Pt3Ag [R-3m, no. 166] | vdW-DF3-opt1 | near-Fermi-level density of states (DOS, window half-width ≈ 0.4 eV): 0.836 states/eV per atom